First-principles data

With DFT (LDA), we obtain for K3Na2AuO2Te [P-4m2] an electron effective mass of 1.05 m_e.
Calculations on PaGeO4Br [C2/m] with r²SCAN shifted to the HSE06 gap yield a long-wavelength refractive index of 2.06, an ε_∞ of 4.26, a RI at 589 nm of 2.15, a Δn (long-wavelength limit) of 0.189, a birefringence value (Δn) at λ = 589 nm of 0.233 and an Abbe coefficient of 16.
With DFT (r2SCAN), we obtain for La2Pt3GeSi4 [P-4m2] an interband contribution to ε_2 at 3 eV of 15 and an interband contribution to ε_2 at 5 eV of 8.7.
With DFT (r2SCAN), we obtain for YScCu2Ga2 [P-3m1] (at 3 GPa) (remark: without LO-TO splitting) a highest-frequency Γ mode without LO–TO splitting of 254 cm⁻¹.
With DFT (r2SCAN), we obtain for barium peroxide (BaO2) [Pnma] an electron effective mass of 1.80 m_e.
With DFT (r2SCAN), we obtain for Sr3AgIn [Cmcm] a formation enthalpy of -0.3 eV atom⁻¹.
Calculations on P6/mmm ThNi2(10-10) on Pnma Bi2S3(100) with r²SCAN+rVV10 with HSE06 band edges (remark: this method failed a lab check: a barrier's change between two metals on one substrate) yield a p-SBH of 1.53 eV.
With r²SCAN shifted to the HSE06 gap, we obtain for Pb2HgNpO6 [R3] a threshold energy for direct absorption of 1 per micrometer of 3.29 eV, a theoretical absorption onset energy minus bandgap of 0.61 eV, a threshold energy for direct absorption of 10 per micrometer of 3.60 eV, an optical absorption coefficient for vertical transitions at a wavelength of 589 nm of 0.00 per μm and a limiting efficiency of a 0.5-micrometre-thick solar cell based on the direct absorption spectrum of 1.6 %.
Calculations on N on S's site in r-BS [R-3m] (in the growth that favours it most) with r²SCAN+rVV10 with HSE06 band edges yield a ΔH_f (E_F = E_VBM + E_g/2) of 1.86 eV.
With DD-r²SCANH with spin-orbit coupling, we obtain for LiCuO [I4/mmm] a difference between the lowest direct and fundamental band gaps (E_dir − E_g) in DD-r2SCANH of 0.66 eV.
With r²SCAN+SOC, we obtain for holes in CaSn4Se5 [Immm] (remark: The undoped crystal's own electrons and holes change the coefficient by 10 μV/K or more up to 10¹⁸ per cm³ at 300 K, up to 10¹⁹ at 600 K and up to 10¹⁹ at 900 K, and the second set's often at heavier doping and lower temperature too. Those values hang on the gap, and on giving electrons and holes the same relaxation time. r2SCAN usually makes a gap too narrow. HSE06 gives these bands a gap of 0.23 eV) a highest power factor normalised by the relaxation time at 300 K with a Seebeck coefficient of magnitude no less than 100 microvolts per K of 2.7 ×10¹⁰ W/(m K² s) and a highest power factor normalised by the relaxation time at 600 K with a Seebeck coefficient of magnitude no less than 100 microvolts per K of 17 ×10¹⁰ W/(m K² s).
With MACE-MPA-0 (machine-learned potential), we obtain for HfPtO4 [I41md] a volume per atom of 12 A^3/atom.
Calculations on r-boron nitride (-1.5% [11-20] uniaxial strain) with r²SCAN+rVV10 yield a strain energy of 5.751 meV atom⁻¹ and a uniaxial tensile stress (negative in compression) of -13.82 GPa.
Calculations on a Na3OCl(100)/NaScO2(10-14) junction with r²SCAN+rVV10 yield a W_sep of 1.21 J m⁻², a shortest film–substrate distance of 2.09 Å and an interface dipole (ID) of -0.368 eV.
Calculations on KSnPS4 [P21/c] with DFT (r2SCAN) yield a C44 of 12.7 GPa, a C55 of 11.9 GPa, a C66 of 8.2 GPa, a C15 of 0.2 GPa, a C25 of 3.7 GPa and a C35 of 4.1 GPa.
Calculations on Fr2LiCeCl6 [Fm-3m] with r²SCAN+U yield a magnitude of m_s(Ce) with SOC of 0.98 μ_B and a net spin magnetic moment including spin–orbit interaction of 0.99 μB per formula unit.
Calculations on InGeNbO6 [P42nm] with DFT (r2SCAN) yield a Frohlich constant for electrons of 2.13, a polaron binding energy for electrons of 182 meV, an electron polaron effective mass of 1.5 m_e, a Fröhlich electron-phonon coupling parameter for holes of 2.78, a h⁺ polaron binding energy of 241 meV and an effective mass of the hole polaron of 3.2 m_e.
Calculations on Al2WO5 [P-1] with DFT (r2SCAN) yield a volumetric mass density of 6.02 g cm⁻³ and an atomisation energy per atom of 6.47 eV atom⁻¹.
With r²SCAN+rVV10, we obtain for a NdTe(100)/hexagonal MoTe2(0001) junction (remark: this method failed a lab check: work of separation) a W_sep of 0.445 J m⁻².
Calculations on TlGeON [Pca21] with r²SCAN+rVV10 yield an electron effective mass along [001] of 0.39 m_e, an electron effective mass m_e* along the a direction of 0.45 m_e and an effective electron mass in the b direction of 0.88 m_e.
Calculations on the neutral Cd self-interstitial in Lu4PtCd [F-43m] (24-atom supercell, referenced to the pure elements) with DFT (r2SCAN) yield an E_form of 1.4 eV.
Calculations on a C-for-O substitution in CaNb2O4 [Pbcm] (at (0.01, 0.14, 0.5), Wyckoff 8e, for the growth condition that minimizes the defect's E_f) with r²SCAN with HSE06 band edges yield a ΔH_f (E_F = E_VBM + E_g/2) of 2.03 eV.
With DFT (r2SCAN), we obtain for HfZrN2 [P63/mmc] an average on-site force constant of Hf of 267 N/m, an average on-site force constant of Zr of 295 N/m and an average on-site force constant of N of 224 N/m.
Calculations on TiTa3Ru4 [Pmmm] with DFT (r2SCAN) yield an unscreened plasma frequency of 4.68 eV, a r.m.s. Fermi speed of 3.90 ×10⁵ m/s, a figure of merit ρ_0λ of 9.66 ×10⁻¹⁶ Ω m², a minimum plasma frequency of 3.75 eV, a largest principal plasma frequency of 5.22 eV and a best-axis ρλ of 8.03 ×10⁻¹⁶ Ω m².